Formula & Symmetry & Functional & Root mean square Fermi speed [×10⁶ m/s] & Coupling weighted logarithmic mean phonon energy [meV] & Coupling weighted root mean square phonon energy [meV] & Lambda times mean square phonon energy [meV²] & Phonon energy below which half of lambda lies [meV] & Highest phonon energy [meV] \\
\hline
CoTe2 & P-3m1 & PBEsol + spin-orbit coupling & 0.59 & 12 & 16 & 120 & 12 & 31 \\